* BaGa2Sb2 in Pnma, H interstitial defect (H_i): a hydrogen-like model (on r2SCAN+rVV10's band mass) (remark: a hydrogen-like estimate) depth of the deepest CTL from the closest band edge 0.01 eV, donor ionization energy 0.01 eV